RuBeP (P4/nmm) was studied in r2SCAN, where its cell volume (Z = 2) equals 68.10 Å³. β-BiAsO4 was studied in HSE06, where its cell volume equals 303.8 Å³, its number of atoms in the cell equals 24 and its volume per atom equals 12.66 Å³. Within r2SCAN, La6MgZn intermetallic (No. 139) is found to have a cell volume of 540.3 Å³ and a number of formula units Z of 2. Within HSE06, CrVO4-type FePO4 is found to have a cell volume of 260.9 Å³ and a number of atoms in the cell of 24. Mg3Zn3Se5Te (P3m1) was studied in PET-OMAD-S (machine-learned potential), where its cell volume equals 302.3 Å³, its number of formula units Z equals 1 and its volume per atom equals 25.19 Å³. Within MACE-MPA-0 (machine-learned potential), NbAgCoNi3 (R3m) is found to have a cell volume (hexagonal axes) of 232.3 Å³ and a number of atoms in the cell of 18. Within LDA, CuAu-type NbIr is found to have a cell volume of 30.64 Å³, a number of formula units Z of 1 and a volume per atom of 15.32 Å³. Within LDA, 1T-PtSe2 (P-3m1) is found to have a cell volume of 58.41 Å³, a number of atoms in the cell of 3 and a volume per atom of 19.47 Å³. Within r²SCAN+rVV10, the cesium bismuth zinc telluride CsBiZnTe3 (No. 63) is found to have a cell volume of 871.9 Å³ and a number of formula units Z of 4. Within HSE06, PbHfO3 (R3c) is found to have a cell volume (hexagonal axes) of 432.0 Å³ and a number of formula units Z of 6. Al2B2Sb3P (No. 187) was studied in PBE+D3(BJ), where its cell volume (Z = 1) equals 161.4 Å³. Within PBE, Al2PSb (No. 8) is found to have a cell volume of 401.5 Å³ and a number of atoms in the cell of 16. Within r²SCAN+U+rVV10, the cobalt manganese oxide Co2MnO6 (No. 2) is found to have a cell volume of 90.81 Å³, a number of formula units Z of 1 and a volume per atom of 10.09 Å³. BaZn2Si (R-3m) was studied in PBEsol, where its cell volume (hexagonal axes) equals 271.8 Å³, its number of formula units Z equals 3 and its volume per atom equals 22.65 Å³. Within r2SCAN, Al5GaN6 (P3m1) is found to have a cell volume (Z = 1) of 126.8 Å³. Within r2SCAN, the nickel zirconium tungsten nitride NiZrWN4 (No. 62) is found to have a cell volume of 334.0 Å³ and a number of formula units Z of 4. Within r²SCAN+U, FeVSbO6 (P42nm) is found to have a cell volume (18 atoms) of 191.5 Å³ and a volume per atom of 10.64 Å³. Within r²SCAN+SOC, HfPtNiGa intermetallic (No. 187) is found to have a cell volume (8 atoms) of 124.9 Å³ and a volume per atom of 15.62 Å³. Within PBEsol, the sodium gold telluride NaAuTe (No. 186) is found to have a cell volume (6 atoms) of 155.5 Å³. Sn4Te3Se (No. 221) was studied in SevenNet-l3i5 (machine-learned potential), where its cell volume (8 atoms) equals 253.3 Å³. Within PBE, the manganese silver nitride Mn3AgN (No. 115) is found to have a cell volume (Z = 1) of 62.43 Å³. Within r2SCAN, Y2MoCoSi2C (No. 8) is found to have a cell volume (14 atoms) of 231.4 Å³. BeCr3O6 (Pmn21) was studied in HSE06, where its cell volume equals 185.0 Å³ and its number of atoms in the cell equals 20. Within vdW-DF-C09, Cs2ZrF6 (P-3m1) is found to have a cell volume (9 atoms) of 167.0 Å³.